First-principles data

## Zr$_3$Pd$_4$Bi$_4$ [I$\bar{4}$2m]
r2SCAN results
cell volume per atom: 24.3 A^3/atom

## InMo$_6$Se$_8$ Chevrel phase
PBEsol+DMFT at 600 K with a fixed double counting results
proportion of states on the magnetic ions at the poorer edge of the DMFT band gap, defined as 0 if the gap is absent or set by a broad band: 0.00 %

## ZnSiAsP [Cc], silicon vacancy, in the growth limit that most favours this defect
r²SCAN with HSE06 band edges results
remark: further charges may be stable
formation energy for E$_F$ in the middle of the band gap: 2.31 eV

## Sc$_3$Ni$_8$In [R3m]
SG4 results
density of states N(E) averaged over approximately E$_F$ ± 0.4 eV: 0.842 states/eV per atom